Compound & Space group & Theory & Average volume per atom [Å³/atom] \\
\hline
PuInNa$_{2}$Te$_{4}$ & No. 10 & r2SCAN+rVV10 & 31.2 \\